{"compound": "VAu", "space_group": "Pm-3m, No. 221", "method": "MS2", "average v_F [10⁵ m/s]": 3.698, "spin polarization around the Fermi energy [%]": 42.57, "largest atomic spin magnetic moment [Bohr magnetons]": 1.962}
{"compound": "NbAgGa₂", "space_group": "P4/mmm, No. 123", "method": "vdW-DF3-opt1", "remark": "doubtful", "average v_F [10⁵ m/s]": 5.572}
{"compound": "L12 Ni₃Sn", "system": "+2.4% strain along [001], no Poisson relaxation", "method": "LDA", "average v_F [10⁵ m/s]": 1.420}
{"compound": "I", "space_group": "I4/mmm", "method": "LDA", "remark": "doubtful", "average v_F [10⁵ m/s]": 13.71}
{"compound": "Au₃Pd", "space_group": "I4/mmm, No. 139", "system": "using the Au₃Cu cell parameters", "method": "r2SCAN+SOC", "remark": "doubtful", "average v_F [10⁵ m/s]": 9.755}
{"compound": "Ti₂Rh", "space_group": "I4/mmm, No. 139", "system": "-3.6% isotropic strain within the (001) plane", "method": "LAK", "average v_F [10⁵ m/s]": 4.523, "strain energy [meV/atom]": 38.02, "average in-plane stress (σ_xx + σ_yy)/2 (tensile > 0) [GPa]": -10.36}
{"compound": "silver antimony ditelluride", "space_group": "Cmmm, No. 65", "method": "vdW-DF3-opt1", "remark": "doubtful", "average v_F [10⁵ m/s]": 7.833}